First-principles data

Formula & Space group & Case & Functional & Remark & Result & experiment \\
\hline
CeMgV2O8 & C2/m & - & HSE & - & formation energy -2.76 eV per atom & - \\
BiGeO$_{6}$Sb & No. 163 & - & r²SCAN & - & frequency of the most intense IR-active phonon 388 cm⁻¹; IR intensity of the most intense mode 2685 km/mol; infrared intensity sum 8730 km/mol; highest polar LO phonon frequency 701 cm⁻¹ & - \\
Hf$_{7}$NbRh$_{2}$Zn$_{2}$ & No. 99 & middle pair & HISS & doubtful: it includes the strain energy of another functional's geometry & pair interaction energy (negative = attractive) 0.049 eV & - \\
CrO$_{6}$SnTi & No. 102 & - & r2SCAN+U shifted to the HSE06 gap & - & n$_{∞}$ 2.42; electronic contribution to the dielectric constant 5.85; n at 589 nm 2.72; zero-frequency electronic birefringence Δn(0) 0.022; birefringence at a wavelength of 589 nm 0.001; lowest photon energy with direct absorption coefficient α$_{dir}$ ≥ 1 μm⁻¹ 1.90 eV & - \\
HfScRh2Cu2Si4 & C222 & - & AM05 & - & formation energy -0.74 eV per atom & - \\
Al$_{7}$Ga$_{4}$Sc$_{3}$ & No. 12 & - & r²SCAN & - & mean atomic volume 17.2 Å3/atom & - \\
MgNb$_{2}$Rh$_{3}$ & No. 123 & - & r²SCAN & - & bulk resistivity × MFP, c direction 11.01 10⁻¹⁶ Ω m² & - \\
Ga$_{2}$Ru$_{3}$Zr$_{2}$ & No. 12 & - & r²SCAN & - & mean atomic volume 16.4 Å3/atom & - \\
BiGa$_{2}$Se$_{4}$ & No. 126 & - & r2SCAN+rVV10 & - & E$_{hull}$ 0.0 meV atom⁻¹; E$_{coh}$ 3.40 eV per atom; calculated density 5.85 g/cc; formation energy with SOC -0.603 eV per atom & - \\
Pt on ZnO(000-1) & - & - & r²SCAN & - & interfacial energy per unit area (γ$_{int}$) 1.40 J/m^2 & - \\
LuN & Fm-3m & - & SCAN & - & formation energy -2.04 eV per atom & formation enthalpy -339 kJ/mol, or -1.76 eV/atom (rock salt) \\
HfSiO$_{4}$(100) on a Ca$_{3}$AsN(110) substrate & - & - & r2SCAN+rVV10 with HSE06 band edges & - & valence-band edge of HfSiO$_{4}$ above that of Ca$_{3}$AsN -5.66 eV; conduction-band edge of HfSiO$_{4}$ above that of Ca$_{3}$AsN -0.00564 eV & - \\
β-gallium sesquioxide & - & Ca-on-Ga substitution next to a C-on-O substitution & r²SCAN & the host may rearrange around C_O–Ca_Ga(+1) & E(0/+) - E$_{VBM}$ 2.00 eV & - \\
LiCu3HfS4 & P-43m & - & r²SCAN & - & m*$_{DOS}$ (electrons) 0.67 m_0; N$_{c}$ at 300 K 1.4e+19 cm⁻³; energy separation to the next conduction band 0.23 eV; effective mass of a hole (m*$_{h}$) 1.4 m_0; m$_{h}$* (DOS) 5.2 m_0; valence band effective density of states N$_{v}$ at 300 K 3e+20 cm⁻³ & - \\
AgO$_{8}$PdS$_{2}$ & No. 12 & at 300 K & r²SCAN & - & third- to second-order force ratio F$_{3}$/F$_{2}$ in percent at classical thermal displacements 14 & - \\
SrPt4P6 & C2/c & electrons & r2SCAN with spin–orbit coupling & The undoped crystal's own electrons and holes change the coefficient by 10 μV/K or more up to 10¹⁸ per cm³ at 600 K and up to 10¹⁹ at 900 K, and the second set's often at heavier doping and lower temperature too. Those values hang on the gap, and on giving electrons and holes the same relaxation time. r2SCAN usually makes a gap too narrow. HSE06 gives these bands a gap of 0.84 eV & S (300 K, doping 1e+18 cm⁻³) -425 uV/K; S (300 K, doping 1e+19 cm⁻³) -233 uV/K; S (300 K, doping 1e+20 cm⁻³) -81 uV/K; S (300 K, doping 1e+21 cm⁻³) -29 uV/K & - \\